| Compound | Space group | Theory | Result |
|---|---|---|---|
| Y3AgZn2 | P4/mmm, #123 | DFT-r2SCAN | cell volume V 138.0 Å³; number of atoms in the cell 6 |
| PdAu2 | Fmmm, #69 | PET-OMat-S (machine-learned potential) | cell volume V 203.9 Å³; number of formula units Z 4 |
| cubic indium phosphide | F-43m, #216 | GFN1-xTB (tight binding) | cell volume V 213.3 Å³; number of atoms in the cell 8; volume per atom 26.66 Å³ |
| C15 NbCo2 | Fd-3m | MACE-MPA-0 (machine-learned potential) | cell volume V 306.3 Å³; number of formula units Z 8; volume per atom 12.76 Å³ |
| YZr3 | P63/mmc | DFT-PBEsol | cell volume V (8 atoms) 193.2 Å³ |
| CaYCuS3 | Pnma | DFT-r2SCAN | cell volume V 511.0 Å³; number of formula units Z 4; volume per atom 21.29 Å³ |
| aluminium phosphate (AlPO4) | P2_1, #4 | DFT-HSE06 | cell volume V (Z = 2) 191.9 Å³ |
| In5PAs4 | R3m | DFT-r2SCAN | cell volume V (hexagonal axes) 838.0 Å³; number of formula units Z 3 |
| chiolite (Na5Al3F14) | - | PET-MAD (a learned potential that was trained on r2SCAN), at its own relaxed structure and not DFT's | cell volume V (Z = 2) 501.6 Å³; volume per atom 11.40 Å³ |
| PdBr3 | C2/m, #12 | r2SCAN+D3(BJ)-ATM | cell volume V 427.4 Å³; number of formula units Z 4 |
| AgGa3Sn | P2_1/m, #11 | DFT-r2SCAN | cell volume V (10 atoms) 205.6 Å³; volume per atom 20.56 Å³ |
| CsMnI3 | P63/mmc | MACE-MPA-0 (machine-learned potential) | cell volume V (Z = 2) 428.3 Å³ |
| In5P4Sb | I-4, #82 | GFN1-xTB (tight binding) | cell volume V 555.4 Å³; number of atoms in the cell 20 |
| sphalerite (zinc sulphide) | - | DFT-PBE | cell volume V (8 atoms) 160.9 Å³; volume per atom 20.11 Å³ |
| SnSiGe2 | R3m, #160 | SevenNet-l3i5 (machine-learned potential) | cell volume V (hexagonal axes, 12 atoms) 303.2 Å³; volume per atom 25.27 Å³ |
| K2ClBr | R-3m, #166 | SevenNet-0+D3(BJ) (machine-learned potential) | cell volume V (hexagonal axes, 12 atoms) 394.2 Å³ |
| GaOCl | Pmmn | DFT (LDA) | cell volume V 91.84 Å³; number of atoms in the cell 6; volume per atom 15.31 Å³ |
| Mg2CrCo5B2 | P4/mbm | DFT-PBE | cell volume V 212.8 Å³; number of formula units Z 2 |
| aluminum tantalate (AlTaO4) | I4_1md, #109 | DFT (LDA) | cell volume V (Z = 4) 240.9 Å³ |
| rock-salt potassium bromide | - | WC | cell volume V 284.5 Å³; number of atoms in the cell 8 |
| Pt4Se3SO16 | Imm2, #44 | PBE0-1/3 | cell volume V 559.9 Å³; number of formula units Z 2 |
| YReMn11 | Imm2, #44 | DFT-PBE | cell volume V 330.7 Å³; number of atoms in the cell 26; volume per atom 12.72 Å³ |
| FeCoNi3 | Imm2, #44 | DFT-PBEsol | cell volume V (10 atoms) 105.4 Å³ |
| Sn3C4 | C2/m, #12 | PET-OMAD-S (machine-learned potential) | cell volume V 404.7 Å³; number of formula units Z 4 |
| Li2LaCu9 | P4/mbm | DFT-r2SCAN | cell volume V 338.4 Å³; number of formula units Z 2; volume per atom 14.10 Å³ |
| HfRu2In | Fm-3m, #225 | DFT-r2SCAN | cell volume V (Z = 4) 264.9 Å³ |
| MnGaCrO5 | Cc, #9 | r2SCAN+U | cell volume V (Z = 4) 314.2 Å³; volume per atom 9.820 Å³ |
| Ca3N2 | P63/mmc | DFT-PBEsol | cell volume V 186.6 Å³; number of formula units Z 2; volume per atom 18.66 Å³ |
| Tl2InI3 | Cmmm, #65 | r2SCAN+rVV10 | cell volume V (12 atoms) 473.2 Å³ |
| Mg6SeS5 | P-62m | DFT-r2SCAN | cell volume V 218.0 Å³; number of formula units Z 1 |
| Mg3SiGe2N3P3 | P31m | DFT-PBEsol | cell volume V 196.5 Å³; number of atoms in the cell 12 |
| bcc tantalum | - | DFT-r2SCAN | cell volume V 36.34 Å³; number of atoms in the cell 2 |